crystal, space group, system, method, remark, result
CdIn₂O₆Si, "R3, no. 146", +1.5% biaxial strain in the (0001) plane, r²SCAN, -, static dielectric constant κ 14.6
Al₁₁Ti₅, "P4mm, no. 99", +2.4% uniaxial strain along [110], HSEsol, -, theoretical band gap 0.00 eV
I-42d AgGaS2(101) on I-42d CuGaSe2(101), -, -, HSE, not checked against measurements, band offset VBM(AgGaS₂) − VBM(CuGaSe₂) -0.89 eV; band offset CBM(AgGaS₂) − CBM(CuGaSe₂) 0.01 eV
GaPtSb, "F-43m, no. 216", -, r²SCAN, -, nearest-neighbour Pt–Ga distance 2.71 Å; nearest-neighbour Pt–Sb distance 2.71 Å
(01-15)-oriented F₃HgNa surface, "R3c, no. 161", -, r2SCAN+rVV10, -, γ_surf 0.59 J/m^2
LiSe₂Y, "R-3m, no. 166", -, r²SCAN, -, static dielectric constant κ 18.8
AlAu₂InPd₂Ti₂, "P-4m2, no. 115", -, BEEF-vdW, -, DOS within ~0.2 eV of EF 0.622 states/eV per atom
Al(111) on MoO2(100) (tugarinovite structure), -, -, r2SCAN+rVV10, -, equilibrium interfacial distance d0 1.34 Å
Cu₃Y₇, "P6₃mc, no. 186", -, r²SCAN, -, Vzz at the Cu nucleus 7.37 ×10²¹ V/m²; asymmetry parameter of the electric field gradient at Cu 0.29; Cu quadrupolar coupling magnitude 39.2 MHz; frequency of the uppermost Cu NQR line 19.9 MHz
ZrSe₃ (zirconium triselenide), "P2₁/m, no. 11", -, OFR2, -, formation energy -1.17 eV per atom
SrCaSnO4, Cmcm, -, HSE, -, V/N 14.3 Å^3/atom
Au₃BaIn₄, "P4/mmm, no. 123", -, r²SCAN, -, Fermi-level density of states 0.38 per eV per atom